Calculated properties

Calculations on Sc2Ga3N5 (Imm2) with MACE-MPA-0 (machine-learned potential) yield a lowest zone-center optical phonon frequency (negative if imaginary) of 91.23 cm-1.

With MACE-MPA-0 (machine-learned potential), we obtain for SrHg2In2 (I4/mmm) (keeping the SrHg2Al2 lattice) a lowest zone-center optical phonon frequency (negative if imaginary) of 33.75 cm-1.